{"formula": "CsRb2NaRu2O8", "sg": "P-3m1", "xc": "DFT-r2SCAN", "conventional cell volume [Å³]": 260.1, "number of atoms in the cell": 14}
{"formula": "Rb2CuVS4", "sg": "Fddd", "xc": "r2SCAN+rVV10", "conventional cell volume [Å³]": 1658, "number of formula units Z": 8}
{"formula": "cubic zirconium(IV) carbide", "xc": "DFT-r2SCAN", "conventional cell volume (Z = 4) [Å³]": 104.7}
{"formula": "MgCdH4F8", "sg": "F222", "xc": "SevenNet-0+D3(BJ) (machine-learned potential)", "conventional cell volume (56 atoms) [Å³]": 521.1}
{"formula": "CaPbF4", "sg": "P4/mmm", "xc": "DFT (LDA)", "conventional cell volume [Å³]": 85.95, "number of atoms in the cell": 6, "volume per atom [Å³]": 14.32}
{"formula": "TmMg5Tl3", "sg": "I4mm", "xc": "DFT-r2SCAN", "conventional cell volume [Å³]": 422.5, "number of formula units Z": 2}
{"formula": "Al4P3As", "sg": "Pmm2", "xc": "PET-MAD-S 1.6 (machine-learned potential)", "conventional cell volume [Å³]": 168.8, "number of formula units Z": 1}
{"formula": "L21 Ni2TaAl", "xc": "DFT-r2SCAN", "conventional cell volume [Å³]": 209.1, "number of formula units Z": 4, "volume per atom [Å³]": 13.07}